Simulation summary

Formula, Space group, Method, Remark, Result
O9Sb2Sr4, P321, r²SCAN, -, unit-cell volume 689.4 Å³; number of formula units Z 3
CuNi3TaW, R3m, MACE-MPA-0 (machine-learned potential), -, "unit-cell volume (hexagonal axes, 18 atoms) 228.5 Å³"
anticotunnite Li2O, -, r²SCAN, -, unit-cell volume (12 atoms) 90.72 Å³
F2PdS2, P-1, rev-vdW-DF2, -, unit-cell volume 183.4 Å³; number of atoms in the cell 10
BeNV3, Cmcm, r²SCAN, -, unit-cell volume (Z = 4) 208.6 Å³
B4NbV4, I4/m, PBEsol, -, unit-cell volume (18 atoms) 196.4 Å³
Ti4MoNi, P4/mmm, r²SCAN+rVV10, -, unit-cell volume 91.10 Å³; number of atoms in the cell 6
B2 DyMg, -, r²SCAN, -, unit-cell volume (Z = 1) 54.40 Å³; volume per atom 27.20 Å³
L21 FeRu2Si, -, PBEsol, -, unit-cell volume (Z = 4) 198.8 Å³
GaAl, Cm, PBEsol, -, unit-cell volume 203.4 Å³; number of atoms in the cell 12
Bi4MgO9, P2/c, r²SCAN, -, unit-cell volume (28 atoms) 398.2 Å³
Ni31Si12, P321, vdW-DF3-opt2, -, unit-cell volume 466.1 Å³; number of atoms in the cell 43
AlNaSe4Sn, I-4, PBEsol, -, unit-cell volume (Z = 2) 401.8 Å³
AlIn, Fdd2, PET-OMAD-S (machine-learned potential), -, unit-cell volume 682.6 Å³; number of formula units Z 16
delta′-Al3Li, -, PBE, -, unit-cell volume 65.12 Å³; number of atoms in the cell 4; volume per atom 16.28 Å³
ordered Ba0.5Sr0.5ZrO3, P4/mmm, PBEsol, -, unit-cell volume (10 atoms) 144.2 Å³
S2Sc, Pnma, r²SCAN+rVV10, -, unit-cell volume 516.7 Å³; number of formula units Z 8; volume per atom 21.53 Å³
hexagonal close-packed Al, -, PBE, -, unit-cell volume 33.27 Å³; number of atoms in the cell 2
TiReSi, P-62m, TPSS, -, unit-cell volume (Z = 3) 128.2 Å³; volume per atom 14.24 Å³
Sn6Te5, C2/m, PBEsol, -, unit-cell volume (Z = 2) 656.7 Å³
CSi7, P-4m2, GFN1-xTB (tight binding), -, unit-cell volume (Z = 1) 150.5 Å³
B2CeN2Ta2, R-3m, PBE, -, "unit-cell volume (hexagonal axes, Z = 3) 235.0 Å³"
TiSn6F16, C2/c, r²SCAN+rVV10, -, unit-cell volume (92 atoms) 1471 Å³
BiNaO6Ti2, P4mm, MACE-MPA-0 (machine-learned potential), doubtful: it relaxed to a cell whose proportions differ from the given one's by over 8%, unit-cell volume (Z = 1) 135.6 Å³